Calculated properties

compound & space group & case & theory & result & measured \\
\hline
Pd4Sc3Y2Si6 & Immm & - & r2SCAN & ε2 at 0.5 eV excluding the intraband (Drude) term 39; ε2 at 0.75 eV excluding the intraband (Drude) term 27; ε2 at 1 eV excluding the intraband (Drude) term 24; ε2 at 1.25 eV excluding the intraband (Drude) term 19; ε2 at 1.5 eV excluding the intraband (Drude) term 19; ε2 at 2 eV excluding the intraband (Drude) term 18 & - \\
barium titanium trisulfide (BaTiS3) & Pnma & - & r²SCAN+rVV10 & calculated density 4.15 g/cm³; energy above the lowest-energy combination of other phases 41 meV/atom; cohesive energy 5.21 eV per atom & - \\
C9H11Cd2NO13 & P-1 & - & r²SCAN+rVV10 & average N Bader charge -1.32 e; average H Bader charge 0.59 e; average Cd Bader charge 1.42 e; average C Bader charge 0.91 e; average O Bader charge -1.25 e & - \\
YRhPdZn & F-43m & - & r2SCAN & N_4d(EF) of Y in states/(eV·Y atom) 0.52; N_4d(EF) of Rh in states/(eV·Rh atom) 0.49; N_4d(EF) of Pd in states/(eV·Pd atom) 0.29; N_3d(EF) of Zn in states/(eV·Zn atom) 0.008 & - \\
Sr2CuP2O8(310) surface & C2/m & outermost layer 2 O, subsurface O, from the bulk band edges & HSE06 & surface IP 8.09 eV & - \\
zinc-blende cuprous bromide & - & under an applied pressure of 1.5 GPa & HSE06 & calculated E_gap 2.16 eV & CuBr (F-43m) at ambient pressure: band gap 2.94 eV (298 K) \\
ordered Ba0.5Sr0.5As2 & Pm & - & r²SCAN+rVV10 & abs(CQ) for Sr 10.7 MHz; maximum strontium nuclear quadrupole resonance (NQR) frequency 1.67 MHz & - \\
Cu2PtCl6 & R-3 & - & r²SCAN + SOC & spin-orbit-induced spin splitting in the valence band 0.00 meV; spin-splitting parameter α of the valence band 0.00 eV Å; spin splitting of the conduction band 0.00 meV; spin-splitting coefficient αCB 0.00 eV Å & - \\
monoclinic gallium(II) telluride & C2/m & - & PET-MAD-S 1.6+D3(BJ) (machine-learned potential) & lowest zone-center optical phonon frequency (negative if imaginary) 43.76 cm-1 & - \\
Zn2HgCdTe4 & Amm2 & Cm-type order, 46% pairs of dissimilar atoms & MACE-MPA-0+D3(BJ) (machine-learned potential) & polycrystalline shear modulus in the Voigt-Reuss-Hill approximation 15.01 GPa; Young's modulus (Voigt–Reuss–Hill average) 40.58 GPa; highest Γ-point phonon frequency of the simulation cell 174.6 cm-1; E_rel (reference: Pm ordering, 46% unlike pairs) 6.474 meV/atom; Poisson's ratio (Voigt–Reuss–Hill average) 0.352; aggregate compressional wave velocity VP 3.246 km/s & - \\
SnRuFeHf & F-43m & - & r2SCAN & bulk/shear modulus ratio 1.62; longitudinal sound velocity 5.18 km/s; speed of sound (transverse waves) 3.02 km/s; average sound velocity 3.35 km/s; Debye temperature 397 K; minimal lattice thermal conductivity (k_min) 0.99 W/m-K & - \\
PdCo5 & P-3m1 & - & PBEsol & net spin moment 1.45 Bohr magnetons per atom & - \\